Computed values

- orthorhombic BaReO<sub>3</sub>Cl<sub>3</sub> in Pmn2<sub>1</sub>, no. 31: r2SCAN+rVV10 unit cell volume 347.8 Å³, number of formula units Z 2
- rhombohedral Bi<sub>8</sub>Te<sub>3</sub> in R-3m, no. 166: vdW-DF3-opt2 cell volume (hexagonal axes) 1158 Å³, number of atoms in the cell 33
- BaSrZrNbO6 in F-43m: r²SCAN volume of the conventional unit cell 560.4 Å³, number of formula units Z 4, volume per atom 14.01 Å³
- hexagonal Ta<sub>2</sub>Ti in P6<sub>3</sub>/mmc, no. 194: PET-OMat-S (machine-learned potential) volume of the unit cell 108.3 Å³, number of atoms in the cell 6
- tetragonal HfO<sub>2</sub>: GGA-PBEsol unit cell volume (Z = 2) 64.22 Å³
- XeF2 in I4/mmm: r2SCAN+rVV10 conventional cell volume 121.2 Å³, number of atoms in the cell 6
- triclinic C<sub>4</sub>H<sub>8</sub>N<sub>2</sub>O<sub>2</sub>Se in P-1, no. 2: r2SCAN+D3(BJ) volume of the conventional unit cell (Z = 2) 326.9 Å³
- orthorhombic Zn<sub>2</sub>SSe in Pmc2<sub>1</sub>, no. 26: GGA-PBEsol unit cell volume 166.3 Å³, number of formula units Z 2
- MgPbBr4 in P2/m: rVV10 unit cell volume (6 atoms) 187.4 Å³
- rhombohedral CsNa<sub>2</sub>YCl<sub>6</sub> in R3, no. 146: DFT-LDA conventional cell volume (hexagonal axes) 802.8 Å³, number of formula units Z 3
- scheelite-type BaMoO4 in I41/a: r2SCAN+rVV10 conventional cell volume 395.0 Å³, number of formula units Z 4
- tetragonal Ti<sub>2</sub>Co<sub>2</sub>In in P4/mbm, no. 127: MACE-MPA-0 (machine-learned potential) volume of the unit cell (10 atoms) 146.7 Å³, volume per atom 14.67 Å³